Crystal & Symmetry & Functional & μ$_{spin}$(Eu) [μ_B] & expt. \\
\hline
rock-salt europium selenide & Fm$\bar{3}$m, cubic & revPBE+D3 & 6.76 & ordered moment 6.96 μB (NaCl type, for Eu, extrapolated to 0 K) \\
CdEuGeS$_{4}$ & Ama2, orthorhombic & r2SCAN0 & 6.93 & - \\